DFT results

formula, symmetry, system, method, remark, result
Ca3Pt3Zn, Cmcm, -, r²SCAN, -, elastic constant C44 38.9 GPa; elastic constant C55 30.0 GPa; elastic constant C66 36.0 GPa
β-K2CO3, -, -, r²SCAN, elastically unstable, elastic constant C44 -0.5 GPa; elastic constant C55 18.6 GPa; elastic constant C66 26.5 GPa; elastic constant C15 -17.4 GPa; elastic constant C25 -2.8 GPa; elastic constant C35 -3.9 GPa
Cs5BaI8, I-4, -, r²SCAN+rVV10, -, net spin moment 0.07 μ_B/atom
LaIrAl4, Cmcm, -, r²SCAN, -, bare conduction-electron plasma energy Ep 4.29 eV; smallest eigenvalue of the unscreened plasma frequency tensor 2.48 eV; lowest plasmon energy 15.15 eV; −Re(ε)/Im(ε) at a wavelength of 633 nm 0.29; solar absorptance of an opaque sample 39 %; visible light transmittance of a 10 nm film 26 %
La4Bi2TeSe, P2/m, -, r²SCAN+rVV10, -, elastic constant C46 22.2 GPa
Na2Al2S3Se, C2, -, r²SCAN, -, ε(0) 7.3
Ti2C, P-3m1, -, r²SCAN+SOC, -, "near-Fermi-level density of states (DOS, window half-width ≈ 0.4 eV) 0.781 states/eV per atom"
VTe3, Cmcm, -, r²SCAN+rVV10, -, absolute local spin moment on V including SOC 1.11 Bohr magnetons
Li5YS4, Immm, -, r²SCAN, -, heat of formation -1.71 eV per atom
LiNO3, R-3c, "+1.5% uniaxial strain along [1-100], other dimensions held", PBEsol, -, ε(0) 7.4
Sc4MgPdGa2, R-3m, -, r²SCAN, -, free-carrier plasma frequency 2.63 eV; root mean square (RMS) electron velocity on the Fermi surface 3.57 ×10⁵ m/s; interconnect figure of merit ρλ 26.4 ×10⁻¹⁶ Ω m²; min. plasma freq. 2.53 eV; largest principal value of ωp 2.82 eV; resistivity × MFP along the best axis 23.2 ×10⁻¹⁶ Ω m²
Ge2AsTe3, Immm, -, r²SCAN+rVV10, -, CIELAB lightness L* 94; a* coordinate in CIELAB color space 0.00; b* coordinate in CIELAB colour space 0.00; chroma (C*ab) 0.00
Sr6Te5Se, C2/m, -, r²SCAN+D3(BJ)-ATM, -, calculated energy gap 2.17 eV
Sr2Pb2CuFeO6, Pnc2, -, r²SCAN+U, -, electric field gradient Vzz at Cu -10.8 ×10²¹ V/m²; η of the EFG at Cu 0.13; magnitude of CQ(Cu) 57.2 MHz; maximum copper nuclear quadrupole resonance (NQR) frequency 28.7 MHz; electric field gradient Vzz at Fe 10.4 ×10²¹ V/m²; η of the EFG at Fe 0.07
MgMnPt4Al2, R-3m, -, r²SCAN, -, slope of ln(magnetic moment) vs. ln(volume) 0.27; modulus of hydrostatic compression 178 GPa
Ca4Al6O12(SO4), I-4, -, r²SCAN, -, magnitude of CQ(S) 0.288 MHz; maximum sulfur nuclear quadrupole resonance (NQR) frequency 0.144 MHz
Ruddlesden-Popper Sr2HfO4, I4/mmm, -, r²SCAN, -, linear strain along a (%) per 1% increase in volume 0.33; percent c-axis strain at 1% volumetric strain 0.34
ordered In0.125Ga0.875P, R3m, "Al(Ga) center (site 3 of 7), 1 in 21", HSE06, -, calculated widest DOS gap near the Fermi level EF 1.993 eV; calculated energy gap between occupied and unoccupied states 1.993 eV
Cs2Rb4OTe2, C2/m, -, r²SCAN, -, heat of formation -1.20 eV per atom
BaAg2SnSe3S, P1, -, r²SCAN+rVV10, -, bulk-to-shear modulus ratio 2.45; longitudinal sound velocity 3.21 km s⁻¹; S-wave velocity VS 1.65 km s⁻¹; mean sound speed 1.85 km s⁻¹; Debye temperature θD 183 K; glass limit of κ_lat 0.40 W/m-K
Na2CrO4, R-3, "+1% biaxial strain in the (0001) plane, other dimensions held", HSE06, -, calculated energy gap 4.41 eV
LaAlBi2, P6/mmm, -, r²SCAN+rVV10, -, CIELAB lightness L* 77; a* coordinate in CIELAB color space 3; b* coordinate in CIELAB colour space 1; chroma (C*ab) 3
KMnPO4, P-1, -, r²SCAN+U, -, elastic constant C11 73.5 GPa; elastic constant C12 26.3 GPa; elastic constant C13 15.7 GPa; elastic constant C22 66.9 GPa; elastic constant C23 26.1 GPa; elastic constant C33 40.4 GPa
Cr2Pd9Zn, P4/mmm, -, r²SCAN, -, average QTAIM atomic volume of Cr 10.7 Å^3; average QTAIM atomic volume of Pd 15.9 Å^3; average QTAIM atomic volume of Zn 11.2 Å^3
Ag2ZnGeS4, Pmn21, -, r²SCAN, -, wavenumber of the most intense Raman band 355 cm^-1; percentage share of the strongest Raman line in the spectrum's area 46; scattering efficiency of the strongest Raman line 3200 ×10⁻⁹ per cm per sr; total Raman scattering efficiency 6900 ×10⁻⁹ per cm per sr; average ion-clamped dielectric constant 6.32
TlDyCdCl6, P-31c, -, r²SCAN+rVV10, -, electron effective mass for density of states calculations 0.79 m_e; conduction-band effective DOS at 300 K 1.8e+19 cm^-3; energy offset of the second conduction band from the first 0.08 eV; hole effective mass mp* 1.4 m_e; effective hole mass for density of states calculations 2.2 m_e; effective density of states for holes at T = 300 K 8.5e+19 cm^-3
Li7I8, Cm, -, r²SCAN, -, ε_inf 3.81
SrSbTe2F, P4/nmm, -, r²SCAN+rVV10, has imaginary modes; without LO-TO splitting, highest Γ-point phonon frequency 282 cm^-1
Ga2AlIn4P7, Imm2, -, PBEsol, doubtful, ε(0) 13.2
Ti4GaC2Bi, P-6m2, -, r²SCAN, -, C 2p electron count per atom (filled states) 3.4; centre of gravity of the occupied C 2p states with respect to the Fermi energy -3.68 eV; Bi 6s electron count per atom (filled states) 1.7; centre of gravity of the occupied Bi 6s states with respect to the Fermi energy -12.10 eV; Bi 6p electron count per atom (filled states) 3.5
CaMg4S5, C2/m, -, r²SCAN, -, mean onsite force constant of the calcium atoms 116 N/m; mean onsite force constant of the magnesium atoms 72 N/m; mean onsite force constant of the sulfur atoms 106 N/m
Tl2NiPd3Se6, P-3m1, -, r²SCAN, -, effective mass of electrons 0.30 m_e